DFT results

Task: estimate the PBEsol result for Au2CuIn4 (space group R-3m, no. 166).
Answer: cell volume (hexagonal axes) 450.3 Å³, number of formula units Z 3 and volume per atom 21.44 Å³

Q: What does PBEsol give for La3Cu2O7 (space group I4/mmm, no. 139)?
A: The unit cell volume is 295.2 Å³, the number of atoms in the cell is 24 and the volume per atom is 12.30 Å³.

Q: What does SevenNet-0 (machine-learned potential) give for ordered InGa0.5Al0.5O3 (space group R3, no. 146)?
A: The unit cell volume (hexagonal axes, 30 atoms) is 331.9 Å³ and the volume per atom is 11.06 Å³.

Task: estimate the RPBE result for CGeSi (space group P3m1, no. 156).
Answer: cell volume V (Z = 4) 181.9 Å³

Q: What does PBEsol give for cubic rubidium calcium tribromide?
A: The unit cell volume (5 atoms) is 178.0 Å³.

Q: What does r²SCAN give for SiSn (space group P-6m2, no. 187)?
A: The cell volume V is 108.5 Å³ and the number of formula units Z is 2.

Q: What does rigid-ion Morse (force field) give for Mg2ZnO3 (space group P-6m2, no. 187)?
A: The unit-cell volume is 133.3 Å³ and the number of formula units Z is 2.

Task: estimate the r²SCAN result for BaSr3Pd4Ag2 (space group C2).
Answer: unit cell volume 500.6 Å³ and number of formula units Z 2